1. L12 Ni3Ge [Pm-3m, No. 221], -4.5% biaxial strain in the (111) plane: PBEsol+DMFT electronic heat capacity coefficient γ 7.564 mJ/(mol K²)
2. TaFeRuIr [Pmmm]: r2SCAN meta-GGA energy above hull 70 meV/atom, cohesive energy 6.88 eV/atom, states at Fermi level 0.59 per eV per atom, unenhanced Sommerfeld coefficient 5.56 mJ/(mol K²), density 15.31 g/cm³, formation energy with spin-orbit coupling -0.377 eV/atom